Task: estimate the SevenNet-l3i5 (machine-learned potential) result for HfZrNiSi2 [I-4m2].
Answer: cell volume 168.6 Å³ and number of atoms in the cell 10

Task: estimate the PET-MAD-S 1.6 (machine-learned potential) result for trigonal NaCaLaCl₆ [P312].
Answer: unit-cell volume (Z = 1) 258.8 Å³

Q: What does r²SCAN+rVV10 give for triclinic KIBr₆ [P1]?
A: The cell volume is 278.8 Å³ and the number of atoms in the cell is 8.

Task: estimate the PET-MAD-S 1.6 (machine-learned potential) result for orthorhombic ZnSiP₂ (zinc silicon phosphide) [Fdd2].
Answer: cell volume (32 atoms) 606.0 Å³ and volume per atom 18.94 Å³